Simulation summary

With DFT (r2SCAN), we obtain for orthorhombic Co₄Ni (space group #71) (biaxially strained by +1.2% in the (100) plane) (remark: without LO-TO splitting) a top optical phonon of 247 cm-1.